Computed values

Experimentally, GeO2 (P3121) has a cohesive energy of 4.9094 eV per atom (hexagonal, 0 K). Calculations on alpha-quartz germanium dioxide with r2SCAN yield a cohesive energy of 4.89 eV per atom. With r²SCAN+rVV10, we obtain for Ni3B (space group Pnma) a cohesive energy of 5.50 eV per atom. With r²SCAN+rVV10, we obtain for CuGa3K2Se6 (space group C2/c, monoclinic) a cohesive energy of 3.55 eV per atom. With r²SCAN+rVV10, we obtain for As2Mn2Sr (space group P-3m1, trigonal) a cohesive energy of 3.92 eV per atom. Experiment gives AlP (F-43m) a cohesive energy of 4.26 eV per atom (bulk 3D crystal). With RPA, we obtain for zincblende aluminum phosphide (space group F-43m, cubic) (at the r²SCAN equilibrium geometry) a cohesive energy of 4.10 eV per atom. Calculations on CdFe2O4 spinel ferrite with r2SCAN yield a cohesive energy of 4.63 eV per atom. With r²SCAN+rVV10, we obtain for Mn3Sn (space group P63/mmc) a cohesive energy of 3.52 eV per atom. With r2SCAN, we obtain for A15-type GeV3 a cohesive energy of 4.86 eV per atom. When AlCl3 (C2/m) is measured, the cohesive energy is 1395.6 kJ/mol (298 K, standard enthalpy of atomisation). With diffusion Monte Carlo, we obtain for aluminum chloride (AlCl3) (space group C2/m, monoclinic) (after r2SCAN+rVV10 structural relaxation) a cohesive energy of 3.72 eV per atom.